Calculated properties

Within r²SCAN shifted to the HSE06 gap, Ca5TiSn4(BO3)10 [P-1] is found to have a static refractive index n(0) of 1.75, a high-frequency relative permittivity of 3.06, an index of refraction n for 589 nm light of 1.77, a birefringence Δn at long wavelengths of 0.086, a birefringence Δn at 589 nm of 0.091 and an Abbe value of 49.
Within r²SCAN, La2MgAu3Ga4 [P-4m2] is found to have a rigidity modulus of 37.2 GPa, an elastic modulus of 98.2 GPa, a Poisson's ratio ν of 0.32, a crystal density of 9.22 g cm⁻³, a bulk modulus of 90.2 GPa and a universal elastic anisotropy index of 0.62.
Within r²SCAN+U, BiCrUO6 [#163] is found to have an E_above_hull of 40 meV atom⁻¹ and a crystal density of 7.96 g cm⁻³.
Within r²SCAN, K3Nb3O6(BO3)2 [P31m] is found to have a m_h* (ab plane) of 6.8 m₀ and a hole effective mass along [001] of 13 m₀.